Computed values

NbFeP (F-43m), on the lattice of NbFeAs / hybrid DFT (HSE06) / theoretical smallest direct gap: 2.129 eV / largest spin moment on one atom: 0.000 μB
ScNiSb (P63/mmc, #194) / DFT (r2SCAN) / states at the Fermi level: 0.54 per eV per atom
monoclinic tungsten trioxide-structured WO3(010) covered by Re(0001) / r2SCAN+rVV10 (remark: this method failed a lab check: a work of adhesion's change between two substrates) / work of separation: 1.24 J/m² / work of adhesion (at most twice the metal's surface energy): 1.24 J/m² / contact angle: 128 degrees
La4Sb2AsN2 (C2/m) / r2SCAN+rVV10 / bulk modulus: 41 GPa
GeSiSe3 (C2/m, #12), arsenic atom occupying a germanium lattice site (As_Ge), at the chemical potential limit most favorable to the defect / r2SCAN+rVV10 with HSE06 band edges / formation energy with Fermi level at valence band top (charge +1): 0.32 eV / formation energy with Fermi level at valence band top (charge -1): 1.85 eV
SrYIn (Pnma) / DFT (r2SCAN) / energy of formation: -0.45 eV per atom
Ca2Ru5B4 (Fmmm, #69) / DFT (r2SCAN) / volume: 13.8 Å³ per atom
AuCu3-type YIn3 (Pm-3m) / DFT (r2SCAN) / phonon energy below which half of the resistivity at 77 K lies: 11 meV
Y3Mg2RhIr2Zn (Amm2, #38) / DFT (r2SCAN) / reflectance (450 nm): 58 % / reflectance (550 nm): 55 % / reflectance (633 nm): 56 % / reflectance (650 nm): 57 %
Mg6MnSe8 (Fm-3m, #225) / hybrid DFT (HSE06) / theoretical band gap: 0.69 eV
Sr3Mg11 (Immm, #71) / DFT (r2SCAN) / states at the Fermi level per eV per atom of its element (Sr 4d): 1.02
Rh2Co (Cm), spins 120° spiral / DFT (LDA) / largest spin moment on one atom: 1.083 μB / energy relative to the parallel start: 95.98 meV per Co atom
IrPt3B2 (C2/m, #12), 193Ir Mössbauer spectrum / DFT (r2SCAN) / isomer shift against Ir metal (Ir): -0.04 mm/s
Sc3HfTa2P6 (C2/m, #12), lattice fixed to that of Sc3HfZr2P6 / AM05 / density of states within about 0.4 eV of the Fermi level: 0.414 states/eV per atom
RaI4(100) (P-1, #2), 11.6 Å slab / hybrid DFT (HSE06) / surface ionization energy: 6.40 eV
CSe2 (P42/mnm, #136) / vdW-DF3-opt2 / volume: 30.0 Å³ per atom